Calculated properties

Task: estimate the r²SCAN+rVV10 result for RbLiPuBr5 (C2/c).
Answer: energy above hull 57 meV/atom, cohesive energy 3.57 eV/atom, density 4.36 g/cm³ and formation energy with spin-orbit coupling -1.858 eV/atom

Q: What does r²SCAN+rVV10 give for LaPbNaBr$_{6}$ (#163)?
A: The energy above hull is 68 meV/atom, the cohesive energy is 3.64 eV/atom, the density is 4.55 g/cm³ and the formation energy with spin-orbit coupling is -1.672 eV/atom.

Q: What does r²SCAN+rVV10 give for C32H28N2O6S2 (P-1)?
A: The energy above hull is 206 meV/atom, the cohesive energy is 5.09 eV/atom and the density is 1.51 g/cm³.

Q: What does r²SCAN+rVV10 give for USr$_{2}$Na$_{2}$Se$_{6}$ (#12)?
A: The energy above hull is 90 meV/atom, the cohesive energy is 4.19 eV/atom, the density is 4.84 g/cm³ and the formation energy with spin-orbit coupling is -1.635 eV/atom.

Task: estimate the r2SCAN meta-GGA result for AgYCaSe$_{3}$ (#63).
Answer: energy above hull 61 meV/atom, cohesive energy 4.45 eV/atom and density 5.33 g/cm³

Q: What does r²SCAN+rVV10 give for RhNbSe$_{4}$ (#31)?
A: The energy above hull is 0.0 meV/atom, the cohesive energy is 4.69 eV/atom and the density is 6.52 g/cm³.

Q: What does r²SCAN+rVV10 give for C$_{10}$H$_{10}$FNO$_{3}$S (#2)?
A: The energy above hull is 276 meV/atom, the cohesive energy is 4.84 eV/atom and the density is 1.59 g/cm³.

Task: estimate the r2SCAN meta-GGA result for OsLaO$_{5}$ (#15).
Answer: energy above hull 71 meV/atom, cohesive energy 5.76 eV/atom, density 6.34 g/cm³ and formation energy with spin-orbit coupling -2.010 eV/atom